Computed values

With r²SCAN, we obtain for Rh₂Ca₂Sb (space group C2/c) an absorptive part of the interband relative permittivity at 0.5 eV of 44, an absorptive part of the interband relative permittivity at 0.75 eV of 33, an absorptive part of the interband relative permittivity at 1 eV of 29, an absorptive part of the interband relative permittivity at 1.25 eV of 25, an absorptive part of the interband relative permittivity at 1.5 eV of 24 and an absorptive part of the interband relative permittivity at 2 eV of 15.
With r²SCAN, we obtain for Au₄La₃Sr₃ (space group Amm2) an absorptive part of the interband relative permittivity at 0.5 eV of 101, an absorptive part of the interband relative permittivity at 0.75 eV of 52, an absorptive part of the interband relative permittivity at 1 eV of 34, an absorptive part of the interband relative permittivity at 1.25 eV of 25, an absorptive part of the interband relative permittivity at 1.5 eV of 21 and an absorptive part of the interband relative permittivity at 2 eV of 12.
Calculations on Pt₆MnNb (space group P4/mmm) with r²SCAN yield an absorptive part of the interband relative permittivity at 3 eV of 25 and an absorptive part of the interband relative permittivity at 5 eV of 7.2.
Calculations on Ag3AlSn (space group P21/m) with r²SCAN yield an absorptive part of the interband relative permittivity at 3 eV of 11 and an absorptive part of the interband relative permittivity at 5 eV of 3.3.
With r²SCAN, we obtain for Pt₂Mg₅La (space group Immm) an absorptive part of the interband relative permittivity at 3 eV of 6.6 and an absorptive part of the interband relative permittivity at 5 eV of 3.8.
Calculations on Co₃Si₄ (space group Pnma) with r²SCAN yield an absorptive part of the interband relative permittivity at 0.5 eV of 9.4, an absorptive part of the interband relative permittivity at 0.75 eV of 7.6, an absorptive part of the interband relative permittivity at 1 eV of 10, an absorptive part of the interband relative permittivity at 1.25 eV of 13, an absorptive part of the interband relative permittivity at 1.5 eV of 19 and an absorptive part of the interband relative permittivity at 2 eV of 20.
With r2SCAN+rVV10, we obtain for La2YP2 (space group P4/mbm) an absorptive part of the interband relative permittivity at 0.5 eV of 22, an absorptive part of the interband relative permittivity at 0.75 eV of 28, an absorptive part of the interband relative permittivity at 1 eV of 16, an absorptive part of the interband relative permittivity at 1.25 eV of 12, an absorptive part of the interband relative permittivity at 1.5 eV of 6.9 and an absorptive part of the interband relative permittivity at 2 eV of 6.5.
Calculations on AlCu₆Li (space group P6̄m2) with r²SCAN yield an absorptive part of the interband relative permittivity at 3 eV of 7.0 and an absorptive part of the interband relative permittivity at 5 eV of 6.7.
With r²SCAN, we obtain for Rh₄LaO₈ (space group R3̄m) an absorptive part of the interband relative permittivity at 0.5 eV of 4.1, an absorptive part of the interband relative permittivity at 0.75 eV of 2.1, an absorptive part of the interband relative permittivity at 1 eV of 1.3, an absorptive part of the interband relative permittivity at 1.25 eV of 1.2, an absorptive part of the interband relative permittivity at 1.5 eV of 0.65 and an absorptive part of the interband relative permittivity at 2 eV of 0.35.
Calculations on YScCuAg (space group P4mm) with r²SCAN yield an absorptive part of the interband relative permittivity at 3 eV of 6.6 and an absorptive part of the interband relative permittivity at 5 eV of 7.0.
Calculations on Rh₂PdCuO₆ (space group Cmmm) with r2SCAN+U yield an absorptive part of the interband relative permittivity at 3 eV of 9.7 and an absorptive part of the interband relative permittivity at 5 eV of 7.0.
Calculations on Al₈Rh₂Mo (space group Immm) with r²SCAN yield an absorptive part of the interband relative permittivity at 0.5 eV of 14, an absorptive part of the interband relative permittivity at 0.75 eV of 24, an absorptive part of the interband relative permittivity at 1 eV of 21, an absorptive part of the interband relative permittivity at 1.25 eV of 17, an absorptive part of the interband relative permittivity at 1.5 eV of 14 and an absorptive part of the interband relative permittivity at 2 eV of 14.